[r²SCAN] tetragonal Ru₃Si (P4/mmm): computed band-gap energy = 0.00 eV